Calculated properties

When SrUV2O6 (Pmn21) is calculated with r²SCAN, the total magnetization per formula unit is 0.00 Bohr magnetons. When Ba4MoMn3O12 (Im-3m) is calculated with PBE+U (remark: another spin order may be lower), the total magnetization per formula unit is 11.0 Bohr magnetons. We ran r²SCAN+U on Ni3SiO6 (R3) and found that its total magnetization per formula unit is 4.0 Bohr magnetons. We ran r²SCAN+U on Rb2MnF5 (I4mm) and found that its total magnetization per formula unit is 4.0 Bohr magnetons. When tetragonal GeO2 is calculated with r²SCAN, the total magnetization per formula unit is 0.00 Bohr magnetons. We ran r²SCAN+U on Cs4NiO4 (I-4) (remark: the magnetic order is undecided) and found that its total magnetization per formula unit is 2.00 Bohr magnetons. We ran r²SCAN on TaFe4Al2 (R-3m) and found that its total magnetization per formula unit is 0.00 Bohr magnetons. When Cs3CoCl5 (I4/mcm) is calculated with r²SCAN+U+rVV10 (remark: the magnetic order is undecided), the total magnetization per formula unit is 3.00 Bohr magnetons. When La12CoNi23Rh36 (P-6m2) is calculated with r²SCAN, the total magnetization per formula unit is 2.39 Bohr magnetons. We ran LDA on Ti5Co4Ag (P4/mmm) (remark: doubtful) and found that its total magnetization per formula unit is 1.15 Bohr magnetons. When RbLiCl2 (Cmcm) is calculated with PBE, the total magnetization per formula unit is 0.00 Bohr magnetons. We ran PBE on diopside (CaMgSi2O6) and found that its total magnetization per formula unit is 0.00 Bohr magnetons. We ran PBE on Fe3Co2 (R-3m) and found that its total magnetization per formula unit is 11.25 Bohr magnetons. When YCo2SiP (I4mm) is calculated with mBEEF, the total magnetization per formula unit is 1.24 Bohr magnetons. When CrCd8Ge7P16 (I-4) is calculated with r²SCANh, the total magnetization per formula unit is 2.00 Bohr magnetons. We ran revTPSS on PbRuO3 (Pm-3m) (remark: another spin order may be lower) and found that its total magnetization per formula unit is 1.80 Bohr magnetons. When Ba2LaInN (Cmcm) is calculated with r²SCAN, the total magnetization per formula unit is 0.00 Bohr magnetons. When Ag2HgSnSeS3 (Cm) is calculated with r²SCAN, the total magnetization per formula unit is 0.00 Bohr magnetons. When hexagonal HoMnO3 (P63cm) is calculated with r²SCAN (remark: 4f moments left out), the total magnetization per formula unit is 1.33 Bohr magnetons. We ran PBEsol on MnB2 (P6/mmm) and found that its total magnetization per formula unit is 0.00 Bohr magnetons. When HfVO4 (I-4m2) is calculated with rSCAN (remark: another spin order may be lower), the total magnetization per formula unit is 1.00 Bohr magnetons. We ran vdW-DF2 on Fe3Co3Cu4 (P3m1) (remark: another spin order may be lower) and found that its total magnetization per formula unit is 11.12 Bohr magnetons. We ran r²SCAN on Mn2IrAl (Pmmn) and found that its total magnetization per formula unit is 0.00 Bohr magnetons. We ran r²SCAN on NiAs-type CrAs (P63/mmc) (remark: other calculations of this phase find no net moment) and found that its total magnetization per formula unit is 2.76 Bohr magnetons.